DFT results

Pmn21 Cu2HgSiSe4(110) on P63mc ZnO(10-10) | r2SCAN+rVV10 | work of separation 0.561 J/m² | shortest distance across 2.01 Å | interface dipole 0.124 eV
film of hexagonal CrSb(10-10) on scheelite-type SrZnF4(101) | r2SCAN+rVV10 (remark: this method failed a lab check: work of separation) | work of separation 1.02 J/m²
film of rhombohedral ZnSnF6(01-12) on tetragonal SnO2(100), fit 2 | r2SCAN+rVV10 | work of separation 0.872 J/m² | shortest distance across 2.02 Å | interface dipole 1.83 eV
film of tetragonal WSi2(001) on cubic LaAlO3(110) | r2SCAN+rVV10 (remark: this method failed a lab check: work of separation) | work of separation 1.86 J/m²
film of bcc Cs(110) on orthorhombic Ni3B(010) | r2SCAN+rVV10 | work of separation 1.13 J/m² | shortest distance across 3.01 Å | contact potential -2.24 eV
film of rhombohedral MgAl2Se4(0001) on scheelite-type CaZnF4(112) | r2SCAN+rVV10 | work of separation 0.323 J/m² | shortest distance across 3.02 Å | interface dipole -0.0302 eV
film of cubic VH2(110) on tetragonal BaHfN2(001) | r2SCAN+rVV10 (remark: this method failed a lab check: work of separation) | work of separation 1.28 J/m²
film of monoclinic MgWO4(010) on cubic InSb(110) | r2SCAN+rVV10 | work of separation 0.24 J/m² | shortest distance across 3.03 Å | interface dipole 0.16 eV
Cmcm Pd3S(110) on Pnnm OsSb2(110) | r2SCAN+rVV10 (remark: this method failed a lab check: work of separation) | work of separation 2.47 J/m²
film of ZrSi2-type HfGe2(010) on orthorhombic NiSi(001), fit 2 | r2SCAN+rVV10 | work of separation 2.93 J/m² | shortest distance across 2.44 Å | contact potential -0.725 eV
Fm-3m MgSe(100) on Pnma YScO3(001) | r2SCAN+rVV10 | work of separation 1.12 J/m² | shortest distance across 2.00 Å | interface dipole 0.16 eV
C2/m Ni3Sn4(001) on I4/mmm TaNi2(112), fit 2 | r2SCAN+rVV10 | work of separation 3.38 J/m² | shortest distance across 2.32 Å | contact potential -0.164 eV
film of orthorhombic Te2SO7(110) on orthorhombic GeS(100) | r2SCAN+rVV10 | work of separation 0.33 J/m² | shortest distance across 2.14 Å | interface dipole 0.56 eV
Fm-3m Co2MnGe(110) on P-43m Cu3TaSe4(110) | r2SCAN+rVV10 (remark: this method failed a lab check: work of separation) | work of separation 1.38 J/m²
AgMg(110)/Nb2C(01−12) | r2SCAN+rVV10 | work of separation 2.59 J/m² | work of adhesion (at most twice the metal's surface energy) 2.18 J/m² | contact angle 0 degrees | spacing 2.05 Å
C2/c SrSiO3(10-1) on Fm-3m CaO(100) | r2SCAN+rVV10 | work of separation 0.56 J/m² | shortest distance across 2.26 Å | interface dipole 0.77 eV
film of rhombohedral GaF3(01-12) on rhombohedral MgTiO3(01-12) | r2SCAN+rVV10 | work of separation 1.59 J/m² | shortest distance across 1.89 Å | interface dipole 2.76 eV
film of rhombohedral Y2C(0001) on tetragonal TiAl3(101) | r2SCAN+rVV10 | work of separation 2.47 J/m² | shortest distance across 2.88 Å | contact potential -0.48 eV
film of cubic LiCl(100) on hexagonal MoTe2(0001) | r2SCAN+rVV10 | work of separation 0.229 J/m² | shortest distance across 3.57 Å | interface dipole 0.0773 eV
film of trigonal MgBr2(0001) on trigonal Te(10-10) | r2SCAN+rVV10 | work of separation 0.164 J/m² | shortest distance across 3.63 Å | interface dipole -0.0839 eV
film of tetragonal Ta5Si3(101) on layered LiNbO2(0001) | r2SCAN+rVV10 (remark: this method failed a lab check: work of separation) | work of separation 1.40 J/m²
film of trigonal Te(10-10) on tetragonal AlInAs2(001) [zincblende (100)] | r2SCAN+rVV10 | work of separation 0.71 J/m² | shortest distance across 2.66 Å | interface dipole 0.21 eV
Pnnm RuP2(010) on P63mc ZnO(11-20) | r2SCAN+rVV10 | work of separation 1.70 J/m² | shortest distance across 1.60 Å | interface dipole 0.577 eV
film of orthorhombic PdSe2(001) on cubic SrF2(110) | r2SCAN+rVV10 | work of separation 0.317 J/m² | shortest distance across 2.86 Å | interface dipole 0.506 eV
film of tetragonal Ga2AsP(001) [zincblende (100)] on rock-salt HoN(100) | r2SCAN+rVV10 | work of separation 1.24 J/m² | shortest distance across 1.97 Å | interface dipole 1.79 eV
film of orthorhombic RuB2(110) on rhombohedral RbHoO2(10-11) | r2SCAN+rVV10 (remark: this method failed a lab check: work of separation) | work of separation 0.31 J/m²
P41212 TeO2(100) on I4/mmm La2O2Te(101) | r2SCAN+rVV10 | work of separation 0.92 J/m² | shortest distance across 1.88 Å | interface dipole 1.20 eV
C2/m TaTe2(20-1) on P63/mmc Ru(10-11) | r2SCAN+rVV10 | work of separation 1.90 J/m² | shortest distance across 2.56 Å | contact potential -0.07 eV
Co(0001)/Si2N2O(010) | r2SCAN+rVV10 (remark: this method failed its lab check) | work of separation 2.35 J/m² | work of adhesion (at most twice the metal's surface energy) 2.35 J/m² | contact angle 94 degrees
film of monoclinic HgCdO2(11-1) on wolframite InNbO4(11-1) | r2SCAN+rVV10 | work of separation 1.44 J/m² | shortest distance across 2.12 Å | interface dipole -1.54 eV
I4/mmm TiAl3(101) on Fm-3m Au(111) | r2SCAN+rVV10 | work of separation 3.29 J/m² | shortest distance across 2.50 Å | contact potential -0.815 eV
P-3m1 Ta2C(01-11) on I-4 InPS4(100) | r2SCAN+rVV10 (remark: this method failed a lab check: work of separation) | work of separation 2.57 J/m²